Sc4NSe3 (space group Cmmm) by DFT-r2SCAN => ρλ figure of merit along the worst transport axis 40.5 ×10⁻¹⁶ Ω m²
ZrNb5Mo6 (space group Immm) by DFT-r2SCAN => ρλ figure of merit along the worst transport axis 8.20 ×10⁻¹⁶ Ω m²
BaPt2Si2 (space group Fddd) by DFT-r2SCAN => ρλ figure of merit along the worst transport axis 24.0 ×10⁻¹⁶ Ω m²
Mg2Ni2Zn (space group P4/mbm) by DFT-r2SCAN => ρλ figure of merit along the worst transport axis 11.1 ×10⁻¹⁶ Ω m²
ordered LaGa0.5Al0.5 (space group P4/mmm) by DFT-r2SCAN => ρλ figure of merit along the worst transport axis 30.5 ×10⁻¹⁶ Ω m²
SrCu2BS4 (space group I-42m) by DFT-r2SCAN => ρλ figure of merit along the worst transport axis 32.0 ×10⁻¹⁶ Ω m², degree of spin polarization of the current -10 %
Ba2CuGa7 (space group P-4m2) by DFT-r2SCAN => ρλ figure of merit along the worst transport axis 40.0 ×10⁻¹⁶ Ω m²
Zr5TaRu6 (space group Immm) by DFT-r2SCAN => ρλ figure of merit along the worst transport axis 15.9 ×10⁻¹⁶ Ω m²
MgMn2Pt9 (space group P4/mmm) by DFT-r2SCAN => ρλ figure of merit along the worst transport axis 15.1 ×10⁻¹⁶ Ω m²
Sr2YPt4Ge3 (space group P-4m2) by DFT-r2SCAN => ρλ figure of merit along the worst transport axis 34.1 ×10⁻¹⁶ Ω m²
Fe2Rh3Pd (space group P4/mmm) by DFT-r2SCAN => ρλ figure of merit along the worst transport axis 23.6 ×10⁻¹⁶ Ω m², degree of spin polarization of the current 39 %
ZnRu2O6 (space group P321) by DFT-r2SCAN => ρλ figure of merit along the worst transport axis 217 ×10⁻¹⁶ Ω m², degree of spin polarization of the current 1 %
LaAg3Zn (space group I4mm) by DFT-r2SCAN => ρλ figure of merit along the worst transport axis 15.0 ×10⁻¹⁶ Ω m²
Sc6PtP2S3 (space group C2/m) by DFT-r2SCAN => ρλ figure of merit along the worst transport axis 38.4 ×10⁻¹⁶ Ω m²
Y3Zr3NbN8 (space group R-3m) by DFT-r2SCAN => ρλ figure of merit along the worst transport axis 20.6 ×10⁻¹⁶ Ω m²
Ca8Ni2Ag (space group P-1) by DFT-r2SCAN => ρλ figure of merit along the worst transport axis 27.2 ×10⁻¹⁶ Ω m²
LaGaAl3 (space group I4mm) by DFT-r2SCAN => ρλ figure of merit along the worst transport axis 15.7 ×10⁻¹⁶ Ω m²
Pd5GeBi (space group P4/mmm) by DFT-r2SCAN => ρλ figure of merit along the worst transport axis 17.9 ×10⁻¹⁶ Ω m²
IrAuZn2 (space group I4/mmm) by DFT-r2SCAN => ρλ figure of merit along the worst transport axis 14.2 ×10⁻¹⁶ Ω m²
Cu2PdSi (space group Cmcm) by DFT-r2SCAN => ρλ figure of merit along the worst transport axis 17.6 ×10⁻¹⁶ Ω m²
MgCu4ZnGa2 (space group P4/mmm) by DFT-r2SCAN => ρλ figure of merit along the worst transport axis 11.9 ×10⁻¹⁶ Ω m²
Mg9GaSn2 (space group P4/mmm) by DFT-r2SCAN => ρλ figure of merit along the worst transport axis 14.3 ×10⁻¹⁶ Ω m²
WNi4Pt4 (space group I4/mmm) by DFT-r2SCAN => ρλ figure of merit along the worst transport axis 11.5 ×10⁻¹⁶ Ω m², degree of spin polarization of the current 12 %
Sr3LaTe4 (space group Cmmm) by r2SCAN+rVV10 => ρλ figure of merit along the worst transport axis 43.2 ×10⁻¹⁶ Ω m²
Ba3Pt3Sn (space group Cmcm) by DFT-r2SCAN => ρλ figure of merit along the worst transport axis 90.4 ×10⁻¹⁶ Ω m²
SrYCu2 (space group Amm2) by DFT-r2SCAN => ρλ figure of merit along the worst transport axis 19.3 ×10⁻¹⁶ Ω m²
ScTiN2 (space group R-3m) by DFT-r2SCAN => ρλ figure of merit along the worst transport axis 9.90 ×10⁻¹⁶ Ω m²
Sr3RhP2 (space group Pnma) by r2SCAN+rVV10 => ρλ figure of merit along the worst transport axis 732 ×10⁻¹⁶ Ω m²
LiPd (space group P-6m2) by DFT-r2SCAN => ρλ figure of merit along the worst transport axis 34.5 ×10⁻¹⁶ Ω m²
Au6Zn2In (space group C2/m) by DFT-r2SCAN => ρλ figure of merit along the worst transport axis 14.3 ×10⁻¹⁶ Ω m²
Yb2Ga (space group Pnma) by DFT-r2SCAN => ρλ figure of merit along the worst transport axis 36.4 ×10⁻¹⁶ Ω m²
LaPt2Cu (space group R-3m) by DFT-r2SCAN => ρλ figure of merit along the worst transport axis 31.1 ×10⁻¹⁶ Ω m²